r²SCAN+rVV10 run on ScGdSb (P4/nmm, #129) finished: volume of the conventional unit cell = 155.5 Å³, number of atoms in the cell = 6
r2SCAN run on Pd2HgRbF8 (P-1, #2) finished: volume of the unit cell (12 atoms) = 198.8 Å³
r2SCAN run on WHf2C3 (P63/mmc, #194) finished: conventional cell volume (Z = 2) = 139.1 Å³
r²SCAN+U+rVV10 run on NiTeO4 (P2/m, #10) finished: unit cell volume = 71.28 Å³, number of formula units Z = 1
optB88-vdW run on Hf2SrBaO6 (P4/mmm, #123) finished: cell volume = 144.4 Å³, number of formula units Z = 1
r²SCAN+U run on PdNiCs2F6 (Fm-3m, #225) finished: unit cell volume (Z = 4) = 625.2 Å³
r²SCAN+D3(BJ) run on C3H12AlN (R3m, #160) finished: cell volume (hexagonal axes) = 471.2 Å³, number of formula units Z = 3
r²SCAN+rVV10 run on CaSe2 (Pa-3, #205) finished: volume of the unit cell (Z = 4) = 334.6 Å³